When the β-Al<sub>0.25</sub>In<sub>0.25</sub>Ga<sub>1.5</sub>O<sub>3</sub>/β-In<sub>0.5</sub>Ga<sub>1.5</sub>O<sub>3</sub> interface, (010) orientation, at the in-plane lattice constant of β-Al<sub>0.25</sub>In<sub>0.25</sub>Ga<sub>1.5</sub>O<sub>3</sub> is calculated with a dielectric-dependent hybrid + SOC (remark: this method failed a lab check: barrier for holes), the valence band discontinuity ΔE<sub>v</sub> (positive if higher in β-Al<sub>0.25</sub>In<sub>0.25</sub>Ga<sub>1.5</sub>O<sub>3</sub>) is -0.025 eV.
We ran r2SCAN on Ca3Ag2Au (space group P4/mmm) and found that its electric field gradient V<sub>zz</sub> at Ag is -0.28 ×10²¹ V/m² and its EFG asymmetry (Ag) is 0.00.
Measurements on HfTiO4 (orthorhombic, Pbcn) find a refractive index of 2.08 (film, at 550 nm, as deposited, XPS Hf:Ti 0.48:0.52). When HfTiO<sub>4</sub> (hafnium titanate) (space group I4<sub>1</sub>/a) is calculated with r2SCAN, of the electrons alone, at long wavelengths, the double refraction is 0.178 and the n is 2.307.
When Ni<sub>7</sub>Al (space group Fm-3m) is calculated with r2SCAN, the minimum Ni–Al interatomic distance is 2.48 angstrom and the closest Ni–Ni contact distance is 2.48 angstrom.
When Sc<sub>2</sub>Ti<sub>4</sub>C<sub>3</sub> (space group C2/m) is calculated with PBEsol, the lowest optical phonon frequency at Γ (imaginary shown as negative) is 172.4 cm^-1.
We ran r2SCAN+U+rVV10 on MgNi<sub>3</sub>F<sub>8</sub> (space group R-3m) and found that its bulk modulus B<sub>0</sub> is 57 GPa.
When chalcopyrite BeSnAs2 (space group I-42d) is calculated with r2SCAN, the high-frequency relative permittivity is 11.5, the ionic dielectric constant is 1.82, the n is 3.39, the double refraction is 0.114, the electronic zero-frequency reflectivity R(0) is 0.296 and the electronic contribution to the polarizability is 16.5 Å³ per formula unit.
We ran GW (G0W0@PBEsol) on Sr<sub>4</sub>MgZnSb<sub>4</sub> (space group Cm) (+1.5% biaxial strain in the (001) plane, other dimensions held) and found that its calculated min. direct gap is 1.177 eV.
We ran r2SCAN on AuNbS<sub>2</sub> (space group P-6m2) and found that its total DOS at the Fermi energy calculated with SOC is 0.05 per eV per atom.
We ran HSE06 on Cs3NbH8 (space group Cm) and found that its calculated bandgap energy is 3.64 eV.
We ran r2SCAN on ZnIn2Ga3 (space group Cm) and found that its reflectivity at 450 nm is 86 %, its reflectivity at 550 nm is 86 %, its reflectivity at 633 nm is 85 % and its reflectivity at 650 nm is 85 %.
We ran r2SCAN+rVV10 on KRh<sub>4</sub>In<sub>5</sub> (space group P4/nmm) and found that its net magnetic moment μ is 0.00 Bohr magnetons per atom.